Q: What does r2SCAN give for monoclinic Nb2FeSi2 (C2/m)?
A: The Nb 4d electron count per atom (filled states) is 4.4, the band center ε_4d − E_F of occupied Nb states is -2.64 eV, the Fe 3d electron count per atom (filled states) is 7.0, the band center ε_3d − E_F of occupied Fe states is -2.13 eV, the Si 3p electron count per atom (filled states) is 2.9 and the band center ε_3p − E_F of occupied Si states is -4.05 eV.

Q: What does r2SCAN give for GdRuB2 (Pnma)?
A: The B 2p electron count per atom (filled states) is 2.4 and the band center ε_2p − E_F of occupied B states is -3.83 eV.